Simulation summary

We ran PET-OMAD-S (machine-learned potential) on AuSb₂ (gold diantimonide) (Pa-3) (pressurized to 8 GPa) and found that its lowest zone-center optical phonon frequency (negative if imaginary) is 43.27 1/cm, its orientation-averaged linear thermal expansion coefficient αL(300 K) is 7.126 ppm/K, its Gruneisen gamma at 300 K is 1.496, its heat capacity Cp at 300 K is 72.99 J/(mol K) and its S_298.15 is 125.85 J/(mol K). Measurements on AuSb2 (Pa-3) at ambient pressure find a heat capacity of 18.5 cal/(mol K) (298 K) and a standard entropy of 119.2 J/(mol K) (298 K).
When cubic calcium difluoride (CaF2) is calculated with r2SCAN, harmonic, the ω_upper/ω_lower of the lowest phonon gap (r2SCAN, 1 if none) is 1, the r2SCAN-calculated energy of zero-point motion is 48.2 meV/atom and the r2SCAN phonon entropy Sph(298 K) is 67.8 J/(mol K). When it is measured, the standard entropy is 68.5 J/(mol K) (298 K).
When HgCdSeTe (Pmm2) is calculated with PBEsol, the lowest zone-center optical phonon frequency (negative if imaginary) is 24.51 1/cm, the Gruneisen gamma at 300 K is 0.433, the heat capacity Cp at 300 K is 97.40 J/(mol K) and the S_298.15 is 194.96 J/(mol K).
When GaP (gallium monophosphide) is calculated with LDA, the orientation-averaged linear thermal expansion coefficient αL(300 K) is 4.679 ppm/K, the Gruneisen gamma at 300 K is 0.690, the heat capacity Cp at 300 K is 43.50 J/(mol K) and the S_298.15 is 51.64 J/(mol K). In experiments on it, the linear thermal expansion coefficient is 5.3 10⁻⁶/K (zincblende, single crystal, 300 K, n-type, 1-8e16 cm-3), the Grüneisen parameter is 0.76 (high-temperature value, thermal expansion), the heat capacity is 43.64 J/(mol K) and the standard entropy is 52.3 J/(mol K) (298 K).
When Cs₂PoBr₆ (Fm-3m) (element: Cs) is calculated with PBEsol, harmonic, the PBEsol first phonon gap edge ratio (upper/lower, 1 if gapless) is 1.22, the PBEsol zero-point energy is 13.9 meV/atom, the vibrational entropy at 298 K (PBEsol) is 506.7 J/(mol K), the harmonic lattice specific heat at 298 K computed with the PBEsol functional is 220.5 J/(mol K), the average Cs vibrational frequency (PBEsol) is 38 1/cm and the Cs RMS thermal displacement per Cartesian direction at 298 K from PBEsol is 0.228 Å.
When AcPd3 (Pm-3m) is calculated with r2SCAN, harmonic, the ω_upper/ω_lower of the lowest phonon gap (r2SCAN, 1 if none) is 1, the r2SCAN-calculated energy of zero-point motion is 17.8 meV/atom and the r2SCAN phonon entropy Sph(298 K) is 182.8 J/(mol K).
We ran PBEsol, harmonic on TaBO4 (I41/amd) and found that its PBEsol first phonon gap edge ratio (upper/lower, 1 if gapless) is 1.04, its PBEsol zero-point energy is 99.6 meV/atom, its vibrational entropy at 298 K (PBEsol) is 72.6 J/(mol K) and its harmonic lattice specific heat at 298 K computed with the PBEsol functional is 90.0 J/(mol K).
We ran PBEsol, harmonic on BePt(CN)2 (R3m) and found that its PBEsol first phonon gap edge ratio (upper/lower, 1 if gapless) is 1.02, its PBEsol zero-point energy is 106.1 meV/atom, its vibrational entropy at 298 K (PBEsol) is 93.6 J/(mol K) and its harmonic lattice specific heat at 298 K computed with the PBEsol functional is 96.0 J/(mol K).